tetragonal LiCr₂F₆ (P4₂nm) by PBE, unrelaxed => avg. AM spin splitting (DFT-PBE) 0.017 eV, PBE maximum altermagnetic splitting ΔE_max 0.05 eV, current spin polarization P along the most favorable direction (DFT-PBE) 28 %, maximum local magnetic moment (PBE) 2.97 μB
tetragonal MnCl₂ (P4₂/mnm) by PBE, unrelaxed => avg. AM spin splitting (DFT-PBE) 0.108 eV, PBE maximum altermagnetic splitting ΔE_max 0.50 eV, maximum local magnetic moment (PBE) 4.33 μB